Simulation summary

With a dielectric-dependent hybrid with spin–orbit coupling, we obtain for the β-AlIn0.25Ga0.75O3/β-(Al0.125Ga0.875)2O3 interface on a (001) β-Ga2O3 substrate (remark: this method failed a lab check: barrier for holes) a valence-band edge of the first layer above that of the second layer of -0.113 eV. With r2SCAN, we obtain for SrNi4Sn6 in I-42m a strontium electric field gradient (Vzz) of 5.40 ×10²¹ V/m², an asymmetry parameter of the electric field gradient at Sr of 0.00, a magnitude of the Sr quadrupole coupling constant of 39.8 MHz, a highest Sr NQR frequency of 6.63 MHz, a nickel electric field gradient (Vzz) of -1.77 ×10²¹ V/m² and an asymmetry parameter of the electric field gradient at Ni of 0.36.